First-principles data

Calculations on tetragonal Ce1 Co1 In5 in P4/mmm with DFT (PBE) yield a volume of the unit cell (Z = 1) of 163.0 Å³.
With DFT-LDA, we obtain for beta-germanium nitride in P63/m a volume of the unit cell (Z = 2) of 169.8 Å³.